DFT results

According to r²SCAN, TiRuRhPt (Pmmm) has an electric field gradient (EFG) Vzz at titanium nuclei of 0.54 ×10²¹ V/m², an asymmetry parameter η of the Ti EFG tensor of 0.46, a magnitude of CQ(Ti) of 3.25 MHz, a Ti NQR frequency ν_NQR (highest line) of 0.680 MHz and an asymmetry parameter η of the Ru EFG tensor of 0.78.